DFT results

## K6Si2O7 (P2_1/c), at 300 K
r²SCAN results
phonon frequency at which cumulative κ_lat reaches 50% of the total: 49 cm-1